DFT-r2SCAN gives hexagonal PdBi (#194) an avg. Bader vol. (Pd) of 19.8 Å³ and an avg. Bader vol. (Bi) of 25.5 Å³.
r2SCAN+U predicts that monoclinic Fr3PuF7 (#8) has a net magnetic moment μ of 0.36 μB per atom.
DFT-r2SCAN predicts that monoclinic K3Bi(PO4)2 (#11) has an avg. Bader vol. (K) of 18.1 Å³, an avg. Bader vol. (Bi) of 16.9 Å³, an avg. Bader vol. (P) of 2.8 Å³ and an avg. Bader vol. (O) of 15.5 Å³.
DFT-r2SCAN predicts that orthorhombic Ti3V3Pd2 (#25) has a K0 of 154 GPa.
r2SCAN+rVV10 predicts that Fm-3m TiN(100) on a R-3m Bi(01-12) substrate has a work of separation of 0.809 J/m^2, a closest atomic contact across the interface of 3.18 Å and a ΔΦ (TiN relative to Bi) of -1.25 eV.
DFT-r2SCAN gives Ni3RhSi4 (Pm) a real part of the dielectric constant at a wavelength of 633 nm of 8.5 and an Im(ε) at 633 nm of 18.
DFT-HSE06 predicts that monoclinic Eu4Cl9 (#15) has a calculated bandgap energy of 0.00 eV.
r2SCAN+rVV10 gives monoclinic Y6Pt2Te3S (#12) an electronic density of states N(EF) with SO coupling of 0.42 per eV per atom.
DFT-r2SCAN gives tetragonal ordered CaMg0.5Zn3.5 (#115) an unscreened Drude ħω_p of 6.76 eV, a minimum principal-axis bare plasma energy ħω_p,min of 6.32 eV, a lowest volume plasmon energy Ep of 11.28 eV, a plasmonic quality factor −ε1/ε2 at 633 nm of 2.0, a solar absorptivity of the opaque material of 22 % and a luminous transmittance T_lum for a 10 nm thin film of 40 %.
DFT-HSE06 predicts that monoclinic InCrI6 (#5) has a max abs(m) in Cr atomic spheres of 3.18 Bohr magnetons.
DFT-r2SCAN predicts that tetragonal Bi2CmO4I (#123) has a cell volume per atom of 19.1 Å3/atom.
DFT-r2SCAN predicts that cubic CaAuAgIn (#216) has a calculated bandgap energy of 0.00 eV.